DFT results

AuGa5Te8 (C2) was studied in r²SCAN+rVV10, where its shear elastic modulus equals 20.8 GPa, its Young's modulus of elasticity equals 52.7 GPa, its Poisson's ratio equals 0.26, its volumetric mass density equals 6.10 g/cm³, its bulk modulus equals 37.3 GPa and its elastic anisotropy (universal index) equals 0.68.
PbNiF6 (R-3) was studied in HSE06 hybrid DFT, where its largest atomic magnetic moment equals 1.76 μ_B, its μ_0M equals 0.00 T and its ferromagnetic stabilization energy relative to the lowest competing magnetic order equals -4 meV per magnetic atom.